Compound  Space group  Method  Result
ScRh2PtB  P4/mmm  OFR2  conventional cell volume 69.74 Å³; number of atoms in the cell 5
TaHf  No. 65  r2SCAN+SOC  conventional cell volume (4 atoms) 79.10 Å³
Zn₅Rh₃  No. 65  DFT (r2SCAN)  conventional cell volume 214.8 Å³; number of atoms in the cell 16; volume per atom 13.43 Å³
PtSi2P2  P21  DFT (r2SCAN)  conventional cell volume (10 atoms) 167.7 Å³; volume per atom 16.77 Å³
Nb₃TiCN₃  No. 160  PET-MAD-S 1.6 (machine-learned potential)  conventional cell volume (hexagonal axes) 256.4 Å³; number of formula units Z 3; volume per atom 10.68 Å³
Ta₂CrCa₂O₈  No. 2  r2SCAN+U  conventional cell volume (26 atoms) 330.7 Å³
GaN  No. 194  DFT (LDA)  conventional cell volume 37.57 Å³; number of atoms in the cell 4; volume per atom 9.393 Å³
SrPd3B  Imma  HISS  conventional cell volume 364.6 Å³; number of formula units Z 4
FeB-type PtY  No. 62  DFT-PBEsol  conventional cell volume (Z = 4) 171.1 Å³
Ga₂In₂Te₅Se  No. 8  HSE06+D3(BJ)  conventional cell volume 585.5 Å³; number of formula units Z 2
YbMg2Bi2  P-3m1  r2SCAN+rVV10  conventional cell volume 146.1 Å³; number of atoms in the cell 5; volume per atom 29.21 Å³
SOF₂  No. 29  rVV10  conventional cell volume (16 atoms) 261.5 Å³; volume per atom 16.34 Å³
In4As2PSb  I-4  GFN1-xTB (tight binding)  conventional cell volume 465.4 Å³; number of atoms in the cell 16
Nb₃BiO₉  No. 7  hybrid DFT (HSE06)  conventional cell volume (Z = 2) 336.7 Å³
V₂ZrO₇  No. 205  DFT (r2SCAN)  conventional cell volume (Z = 4) 708.8 Å³
Cu₅La₃GdAs₈  No. 38  PBE+U  conventional cell volume (Z = 2) 681.0 Å³